Computed values

SnGa₃Pd₄Ba₂ (P4̄m2, #115); DFT-r2SCAN; energy above hull: 61 meV/atom; cohesive energy: 3.93 eV/atom; states at Fermi level: 0.50 per eV per atom; unenhanced Sommerfeld coefficient: 11.8 mJ/(mol K²); density: 7.75 g/cm³; formation energy with spin-orbit coupling: -0.703 eV/atom
SnY₄Te₃ (Cmmm, #65); r2SCAN+rVV10; energy above hull: 4 meV/atom; cohesive energy: 5.00 eV/atom; states at Fermi level: 0.36 per eV per atom; unenhanced Sommerfeld coefficient: 6.72 mJ/(mol K²); density: 6.06 g/cm³; formation energy with spin-orbit coupling: -1.455 eV/atom
PbCuHo (P6₃mc, #186); DFT-r2SCAN (remark: 4f levels left out); energy above hull: 28 meV/atom; states at Fermi level: 0.12 per eV per atom; unenhanced Sommerfeld coefficient: 0.84 mJ/(mol K²); density: 10.98 g/cm³; formation energy with spin-orbit coupling: -0.509 eV/atom
Sc5IrAg4 (P4/mmm); DFT-r2SCAN; energy above hull: 26 meV/atom; cohesive energy: 4.31 eV/atom; states at Fermi level: 0.71 per eV per atom; unenhanced Sommerfeld coefficient: 16.6 mJ/(mol K²); density: 7.34 g/cm³; formation energy with spin-orbit coupling: -0.433 eV/atom
V2Pd9Ga (P4/mmm); DFT-r2SCAN; energy above hull: 3 meV/atom; cohesive energy: 4.44 eV/atom; states at Fermi level: 0.57 per eV per atom; unenhanced Sommerfeld coefficient: 16.2 mJ/(mol K²); density: 10.73 g/cm³
SnAu₄Ca₂Ge₃ (P4̄m2, #115); DFT-r2SCAN; energy above hull: 48 meV/atom; cohesive energy: 3.74 eV/atom; states at Fermi level: 0.35 per eV per atom; unenhanced Sommerfeld coefficient: 8.2 mJ/(mol K²); density: 9.35 g/cm³; formation energy with spin-orbit coupling: -0.480 eV/atom
GaCuPtNi (Pmmm, #47); DFT-r2SCAN; energy above hull: 0.0 meV/atom; cohesive energy: 4.66 eV/atom; states at Fermi level: 0.28 per eV per atom; unenhanced Sommerfeld coefficient: 2.68 mJ/(mol K²); density: 12.63 g/cm³; formation energy with spin-orbit coupling: -0.381 eV/atom
Ni15In4Si (P4/mmm); DFT-r2SCAN; energy above hull: 62 meV/atom; cohesive energy: 4.32 eV/atom; states at Fermi level: 0.73 per eV per atom; unenhanced Sommerfeld coefficient: 34.4 mJ/(mol K²); density: 9.31 g/cm³
Ti₄ZnN₃ (P6₃/mmc, #194); DFT-r2SCAN; energy above hull: 26 meV/atom; cohesive energy: 5.87 eV/atom; states at Fermi level: 0.53 per eV per atom; unenhanced Sommerfeld coefficient: 10.08 mJ/(mol K²); density: 5.53 g/cm³
Zn₅PtTi₆ (Cmmm, #65); DFT-r2SCAN; energy above hull: 35 meV/atom; cohesive energy: 3.81 eV/atom; states at Fermi level: 0.55 per eV per atom; unenhanced Sommerfeld coefficient: 15.6 mJ/(mol K²); density: 7.28 g/cm³; formation energy with spin-orbit coupling: -0.386 eV/atom
Mn₈Ta₃Sc (Cm, #8); DFT-r2SCAN; energy above hull: 46 meV/atom; cohesive energy: 4.54 eV/atom; states at Fermi level: 0.68 per eV per atom; unenhanced Sommerfeld coefficient: 19.3 mJ/(mol K²); density: 9.66 g/cm³; formation energy with spin-orbit coupling: -0.063 eV/atom
CuCa₃Ge₂ (Pnma, #62); DFT-r2SCAN; energy above hull: 35 meV/atom; cohesive energy: 3.57 eV/atom; states at Fermi level: 0.61 per eV per atom; unenhanced Sommerfeld coefficient: 8.58 mJ/(mol K²); density: 3.69 g/cm³
BaZn2Sn2 (I4/mmm); DFT-r2SCAN; energy above hull: 19 meV/atom; cohesive energy: 2.75 eV/atom; states at Fermi level: 0.23 per eV per atom; unenhanced Sommerfeld coefficient: 2.70 mJ/(mol K²); density: 6.46 g/cm³; formation energy with spin-orbit coupling: -0.450 eV/atom [measured: BaZn2Sn2 (CaBe2Ge2 type, P4/nmm): density 6.63 g/cm³ (measured density)]
Y8Co (P-62m); DFT-r2SCAN; energy above hull: 57 meV/atom; cohesive energy: 4.16 eV/atom; states at Fermi level: 0.68 per eV per atom; unenhanced Sommerfeld coefficient: 14.40 mJ/(mol K²); density: 4.71 g/cm³
Mg6PdGa3 (P21/m); DFT-r2SCAN; energy above hull: 49 meV/atom; cohesive energy: 2.53 eV/atom; states at Fermi level: 0.27 per eV per atom; unenhanced Sommerfeld coefficient: 6.4 mJ/(mol K²); density: 4.15 g/cm³
Pt₂PdNi (R3m, #160); DFT-r2SCAN; energy above hull: 9 meV/atom; cohesive energy: 5.14 eV/atom; states at Fermi level: 0.59 per eV per atom; unenhanced Sommerfeld coefficient: 5.52 mJ/(mol K²); density: 16.09 g/cm³; formation energy with spin-orbit coupling: -0.103 eV/atom
EuSi₆ (Cmcm, #63); DFT-r2SCAN; energy above hull: 146 meV/atom; cohesive energy: 4.41 eV/atom; states at Fermi level: 0.30 per eV per atom; unenhanced Sommerfeld coefficient: 4.97 mJ/(mol K²); density: 4.04 g/cm³
InRhGd₄ (F4̄3m, #216); DFT-r2SCAN; energy above hull: 0.0 meV/atom; cohesive energy: 4.54 eV/atom; states at Fermi level: 0.74 per eV per atom; unenhanced Sommerfeld coefficient: 10.56 mJ/(mol K²); density: 8.63 g/cm³
AuSb3 (Cmmm); r2SCAN+rVV10; energy above hull: 51 meV/atom; cohesive energy: 3.04 eV/atom; states at Fermi level: 0.46 per eV per atom; unenhanced Sommerfeld coefficient: 4.32 mJ/(mol K²); density: 9.18 g/cm³; formation energy with spin-orbit coupling: 0.007 eV/atom
AlAu₃Sc₂ (P3̄m1, #164); DFT-r2SCAN; energy above hull: 83 meV/atom; cohesive energy: 4.42 eV/atom; states at Fermi level: 0.48 per eV per atom; unenhanced Sommerfeld coefficient: 6.78 mJ/(mol K²); density: 10.76 g/cm³; formation energy with spin-orbit coupling: -0.792 eV/atom
Al₂Ba₅Ge₇ (C2/m, #12); DFT-r2SCAN; energy above hull: 3 meV/atom; cohesive energy: 3.81 eV/atom; states at Fermi level: 0.32 per eV per atom; unenhanced Sommerfeld coefficient: 10.5 mJ/(mol K²); density: 5.08 g/cm³
Ni₂S (Cmc2₁, #36); DFT-r2SCAN; energy above hull: 71 meV/atom; cohesive energy: 4.38 eV/atom; states at Fermi level: 0.56 per eV per atom; unenhanced Sommerfeld coefficient: 3.93 mJ/(mol K²); density: 6.40 g/cm³
Ga₅In₂Ag₄ (Immm, #71); DFT-r2SCAN; energy above hull: 92 meV/atom; cohesive energy: 2.71 eV/atom; states at Fermi level: 0.30 per eV per atom; unenhanced Sommerfeld coefficient: 7.8 mJ/(mol K²); density: 7.90 g/cm³
Ba4Ag (Fdd2); DFT-r2SCAN; energy above hull: 4 meV/atom; cohesive energy: 2.31 eV/atom; states at Fermi level: 0.78 per eV per atom; unenhanced Sommerfeld coefficient: 9.20 mJ/(mol K²); density: 3.73 g/cm³